Simulation summary

tetragonal CsF4TlZn (I4mm, #107) (+3% uniaxial strain along [001], other dimensions held) was studied in GGA-PBEsol, where its calculated band gap equals 3.95 eV.
Within HSE06, CaMg2S3 (Immm) is found to have a calculated band gap of 4.12 eV.
Within HSE06, monoclinic Br6K2SnTl2 (C2/m, #12) is found to have a calculated band gap of 3.15 eV.
Within r²SCAN+rVV10, monoclinic O5Si2Sn (P21/c, #14) is found to have a calculated band gap of 3.42 eV.
Within r²SCAN, Mg2SeTe (I-42d) (+1.5% biaxial strain in the (100) plane) is found to have a calculated band gap of 2.98 eV.
Within optPBE-vdW, monoclinic ordered SnS1.5Te0.25Se0.25 (Cm, #8) is found to have a calculated band gap of 0.00 eV.
trigonal Mo2N4TiV (P3m1, #156) was studied in rSCAN, where its calculated band gap equals 0.00 eV.
hexagonal Au2Ce3Sb3 (P63/mmc, #194) was studied in r²SCAN+rVV10, where its calculated band gap equals 0.00 eV.
Within r²SCAN+U, triclinic CaCo6O42Si12Sr11 (P1, #1) is found to have a calculated band gap of 3.67 eV.
Within HSE06, trigonal F6GaInPb (P312, #149) is found to have a calculated band gap of 4.23 eV.
Within r²SCAN+rVV10, monoclinic AgRbS2SeZr (P21/m, #11) is found to have a calculated band gap of 0.60 eV.
Within HSEsol, MnP-type NiSi (Pnma, #62) is found to have a calculated band gap of 0.00 eV. When it is measured, the band gap is 0 eV (metallic, no gap).
tetragonal Co4FeGe3 (P4/mmm, #123) was studied in HSEsol, where its calculated band gap equals 0.00 eV.
Within LDA, Ga6Se5S (P3m1) is found to have a calculated band gap of 0.78 eV.
trigonal Cl6RbTlU (P-31c, #163) was studied in HSE06, where its calculated band gap equals 3.23 eV.
6H-I2Pb (P3m1, #156) was studied in HSE06, where its calculated band gap equals 2.94 eV. Experimentally, I2Pb (P-3m1) has a band gap of 2.32 eV (298 K, direct).